{"compound": "Ni5Ga2Si", "space_group": "I4/mmm", "method": "DFT-r2SCAN", "energy width ΔE of the hyperbolic window [eV]": 0.00, "mean imaginary part of the interband dielectric function from 800 to 2500 nm": 49}
{"compound": "LaBiScO2", "space_group": "Cmcm", "method": "DFT-r2SCAN", "energy width ΔE of the hyperbolic window [eV]": 1.49, "mean imaginary part of the interband dielectric function from 800 to 2500 nm": 0.81}
{"compound": "Ca3LaRh2", "space_group": "C2/m", "method": "DFT-r2SCAN", "energy width ΔE of the hyperbolic window [eV]": 0.00, "mean imaginary part of the interband dielectric function from 800 to 2500 nm": 33}
{"compound": "MgTa3S6", "space_group": "P6322", "method": "DFT-r2SCAN", "energy width ΔE of the hyperbolic window [eV]": 0.21, "mean imaginary part of the interband dielectric function from 800 to 2500 nm": 0.06}
{"compound": "RhCu3Ga3", "space_group": "P63/m", "method": "DFT-r2SCAN", "energy width ΔE of the hyperbolic window [eV]": 0.00, "mean imaginary part of the interband dielectric function from 800 to 2500 nm": 34}
{"compound": "CaLa2Ag3", "space_group": "P4/mmm", "method": "DFT-r2SCAN", "energy width ΔE of the hyperbolic window [eV]": 0.00, "mean imaginary part of the interband dielectric function from 800 to 2500 nm": 29}
{"compound": "SrCaAgGa", "space_group": "Amm2", "method": "DFT-r2SCAN", "energy width ΔE of the hyperbolic window [eV]": 0.00, "mean imaginary part of the interband dielectric function from 800 to 2500 nm": 27}
{"compound": "Y3Cu3Ga8", "space_group": "C2/m", "method": "DFT-r2SCAN", "energy width ΔE of the hyperbolic window [eV]": 0.00, "mean imaginary part of the interband dielectric function from 800 to 2500 nm": 44}
{"compound": "Sc2RhGa8", "space_group": "P4/mmm", "method": "DFT-r2SCAN", "energy width ΔE of the hyperbolic window [eV]": 0.00, "mean imaginary part of the interband dielectric function from 800 to 2500 nm": 37}
{"compound": "SrYNi2In4", "space_group": "Amm2", "method": "DFT-r2SCAN", "energy width ΔE of the hyperbolic window [eV]": 0.00, "mean imaginary part of the interband dielectric function from 800 to 2500 nm": 31}
{"compound": "Ca2RhIn8", "space_group": "P4/mmm", "method": "DFT-r2SCAN", "energy width ΔE of the hyperbolic window [eV]": 0.00, "mean imaginary part of the interband dielectric function from 800 to 2500 nm": 61}
{"compound": "BaZrAs2", "space_group": "R3m", "method": "r²SCAN+rVV10", "energy width ΔE of the hyperbolic window [eV]": 0.01, "mean imaginary part of the interband dielectric function from 800 to 2500 nm": 12}
{"compound": "Ca3AuGa3Sn2", "space_group": "P-62m", "method": "DFT-r2SCAN", "energy width ΔE of the hyperbolic window [eV]": 0.02, "mean imaginary part of the interband dielectric function from 800 to 2500 nm": 32}
{"compound": "CuInSn", "space_group": "C2/m", "method": "DFT-r2SCAN", "energy width ΔE of the hyperbolic window [eV]": 0.00, "mean imaginary part of the interband dielectric function from 800 to 2500 nm": 81}
{"compound": "La8NiAl2", "space_group": "C2/m", "method": "DFT-r2SCAN", "energy width ΔE of the hyperbolic window [eV]": 0.00, "mean imaginary part of the interband dielectric function from 800 to 2500 nm": 49}
{"compound": "Ca4Au2Ge", "space_group": "R-3m", "method": "DFT-r2SCAN", "energy width ΔE of the hyperbolic window [eV]": 0.00, "mean imaginary part of the interband dielectric function from 800 to 2500 nm": 30}